Calculated properties

Ba2ZnFeO6 in Fm-3m; r2SCAN+U; real part of the dielectric function at 633 nm 0.95; imaginary relative permittivity (2nk) at 633 nm 5.8
CaMg2MnH8 in P-3m1; r2SCAN; net magnetic moment μ 0.00 Bohr magnetons per atom
MnAsO4 in P2_1/c; r2SCAN+U; VB effective density of states at room temperature 1.7e+20 cm^-3; splitting between the top valence band and the next same-spin band 0.00 eV; splitting between the highest spin-up and highest spin-down valence states 0.96 eV
Y5Co2Ir in I4/mcm, 193Ir Mössbauer resonance; r2SCAN; Ir isomer shift δ (vs. Ir metal) 2.04 mm/s
Ti4GeC2 in Cmcm; r2SCAN; mean atomic volume 12.9 Å³ per atom
BaAu3In2 in Cmcm; r2SCAN; mean Bader charge on barium atoms 1.38 e; mean Bader charge on gold atoms -0.84 e; mean Bader charge on indium atoms 0.56 e
La2MgNi4Ga3 in P-4m2; r2SCAN; imaginary dielectric function ε_2 (interband only) at 3 eV 9.5; imaginary dielectric function ε_2 (interband only) at 5 eV 5.7
Cs4RbKP2 in P-6m2; SCAN0; calculated energy band gap 1.27 eV
Li2B6O9F2 in Cc, fluorine-site vacancy, site 4a: 0.27 0.36 0.15; r2SCAN with HSE06 band edges (remark: further charges may be stable); ZPL (h⁺ capture at q = 0) 5.89 eV; reorganization energy for hole capture by the q = 0 defect 3.02 eV; average vibrational quantum for hole capture by a center of charge 0 93 meV; classical barrier for nonradiative hole capture in charge state 0 0.68 eV; photoluminescence peak energy for radiative recombination of a valence-band hole with the defect in charge state 0 2.86 eV; free-to-bound emission linewidth at room temperature (hole capture in charge state 0) 1.28 eV
Fe2Si in P-3m1, +2.25% shear strain between [0001] and [11-20]; PBEsol+SOC; calculated energy band gap 0.00 eV
cubic lanthanum antimonide (100)/bcc niobium(100) interface; r2SCAN+rVV10; ideal work of separation 2.45 J m⁻²; shortest nearest-neighbor distance across the interface 3.01 angstrom; contact potential V_c 0.284 eV
Cs3W2Si2N8 in Pmm2; r2SCAN (remark: the magnetic order is undecided); maximum atomic magnetic moment μ_max 0.25 Bohr magnetons; saturation magnetisation μ_0M_s 0.04 T
Be2Sn2As3P in C2, phosphorus-site vacancy; r2SCAN with HSE06 band edges; ZPL (h⁺ capture at q = -1) 0.82 eV; reorganization energy for hole capture by the q = -1 defect 0.18 eV; average vibrational quantum for hole capture by a center of charge -1 23 meV; lower-bound Huang-Rhys factor for capture of a hole by the defect with charge -1 7.7; classical barrier for nonradiative hole capture in charge state -1 0.58 eV; photoluminescence peak energy for radiative recombination of a valence-band hole with the defect in charge state -1 0.64 eV
Y2Ge in P-62m; r2SCAN; d ln μ/d ln V of the magnetic moment μ 0.13; hydrostatic bulk modulus 68.4 GPa
SrSi7P10 in P1, P vacancy, site 1a at 0.55 0.16 0.91; r2SCAN with HSE06 band edges; transition level ε(+/0) measured from the VBM 0.84 eV; transition level ε(+/0) measured down from the CBM 0.52 eV; transition level ε(0/-) measured from the VBM 1.16 eV; transition level ε(0/-) measured down from the CBM 0.20 eV
MgPb4Se5 in C2/m, substitutional lithium on the lead site (site 1 of 2), on 1 of 12 sublattice sites; rev-vdW-DF2 (remark: doubtful: it includes the strain energy of another functional's geometry); ΔE_sub -0.50 eV